DFT results

When BaZn(CO₃)F₂ (P6₃/m) is calculated with r2SCAN, the size of the Zn NMR quadrupolar coupling CQ is 7.34 MHz, the highest nuclear quadrupole resonance frequency of zinc is 2.20 MHz, the electric field gradient Vzz at C is 3.05 ×10²¹ V/m², the η of the EFG at C is 0.00, the electric field gradient Vzz at O is 11.7 ×10²¹ V/m² and the η of the EFG at O is 0.58. We ran r²SCAN+rVV10 on dibarium nitride (P-3m1) and found that its size of the N NMR quadrupolar coupling CQ is 0.178 MHz and its highest nuclear quadrupole resonance frequency of nitrogen is 0.133 MHz. We ran r2SCAN on stannite copper manganese tin sulfide (I-42m) and found that its size of the Mn NMR quadrupolar coupling CQ is 7.03 MHz, its highest nuclear quadrupole resonance frequency of manganese is 2.11 MHz, its electric field gradient Vzz at Sn is 0.085 ×10²¹ V/m², its η of the EFG at Sn is 0.82, its electric field gradient Vzz at S is 11.3 ×10²¹ V/m² and its η of the EFG at S is 0.04. When CaMoF₅ (C2/c) is calculated with r²SCAN+U, the size of the Mo NMR quadrupolar coupling CQ is 4.60 MHz and the highest nuclear quadrupole resonance frequency of molybdenum is 1.23 MHz.